crystal	symmetry	theory	result
ScZr₃Co₂	Fd3̄m, #227	r2SCAN	unit cell volume (96 atoms) 1779 Å³
Sc₃Ga₅N₈	I4̄m2, #119	HSE06	unit cell volume 401.0 Å³; number of formula units Z 2
ZrNbWAl₉	Fmm2, #42	HSE06	unit cell volume 760.6 Å³; number of atoms in the cell 48
Ra₂PtPuO₆	Fm3̄m, #225	r2SCAN	unit cell volume (40 atoms) 614.0 Å³; volume per atom 15.35 Å³
Sc₅Pt₄Ge₆	Immm, #71	r2SCAN	unit cell volume (Z = 2) 525.3 Å³
Zr₃SiO₈	Pmmm, #47	SevenNet-l3i5 (machine-learned potential)	unit cell volume (Z = 1) 126.2 Å³
TmLuCl6	C2/c	r2SCAN	unit cell volume 984.0 Å³; number of formula units Z 4; volume per atom 30.75 Å³
LiMgGaSn	P4mm, #99	r2SCAN	unit cell volume 79.16 Å³; number of formula units Z 1
CaGa₂SiP₃N	Cm, #8	PBEsol	unit cell volume 289.4 Å³; number of formula units Z 2; volume per atom 18.09 Å³
rhombohedral yttrium oxychloride	-	r2SCAN	unit cell volume (hexagonal axes) 358.9 Å³; number of atoms in the cell 18
Nb₃N₂	R3̄c, #167	r2SCAN+rVV10	unit cell volume (hexagonal axes, 30 atoms) 370.8 Å³; volume per atom 12.36 Å³
A15 triniobium aluminide	-	r2SCAN	unit cell volume 139.0 Å³; number of formula units Z 2; volume per atom 17.38 Å³
Cd₃PCl₃	P3̄m1, #164	PBE	unit cell volume 379.7 Å³; number of atoms in the cell 14; volume per atom 27.12 Å³
CoNiSi₄	P4/mmm, #123	r2SCAN	unit cell volume (6 atoms) 75.72 Å³
PdTa₂S₅Se	Cm, #8	PBE+D3(BJ)	unit cell volume (18 atoms) 343.6 Å³
Ni5SiB2	I4/mcm	r2SCAN	unit cell volume 297.9 Å³; number of atoms in the cell 32; volume per atom 9.310 Å³
FrIO3	R3m	r2SCAN	unit cell volume (hexagonal axes, 15 atoms) 325.5 Å³
K2Li3InO4	Ibam	r2SCAN	unit cell volume 560.0 Å³; number of formula units Z 4
Tl₂Hg₃Se₄	C2/c, #15	LDA	unit cell volume 922.3 Å³; number of atoms in the cell 36
cadmium titanium oxide	R32, #155	MACE-MPA-0 (machine-learned potential)	unit cell volume (hexagonal axes, 30 atoms) 365.8 Å³
PdSn₂	Pnnm, #58	r2SCAN	unit cell volume 135.8 Å³; number of formula units Z 2
TaOBr₂I	C2/m, #12	HSE06+D3(BJ)	unit cell volume 536.7 Å³; number of atoms in the cell 20
AlP₂N₃	P3̄m1, #164	LDA	unit cell volume 140.6 Å³; number of formula units Z 2
SnZnSe2	R3m	vdW-DF2	unit cell volume (hexagonal axes) 383.4 Å³; number of atoms in the cell 12
GaBr₂I	P1̄, #2	r2SCAN+rVV10	unit cell volume (8 atoms) 277.5 Å³
Hf3Zr3CoBi2	P-62m	LDA	unit cell volume 185.6 Å³; number of formula units Z 1
SrZrN₂	I4̄2d, #122	MACE-MPA-0 (machine-learned potential)	unit cell volume (16 atoms) 284.5 Å³; volume per atom 17.78 Å³
Ga₃AlSb₂PN	Pm, #6	HSE06	unit cell volume (Z = 1) 166.9 Å³
Pd₆Zn₂Si	P6̄2m, #189	r2SCAN	unit cell volume 128.6 Å³; number of atoms in the cell 9
TiFeSb	F4̄3m, #216	SevenNet-0 (machine-learned potential)	unit cell volume 206.5 Å³; number of formula units Z 4
CoGa2O4	Fd-3m	r2SCAN+U+rVV10	unit cell volume (56 atoms) 578.5 Å³; volume per atom 10.33 Å³
Ti5O8	Cmc21	r2SCAN+U	unit cell volume (52 atoms) 624.5 Å³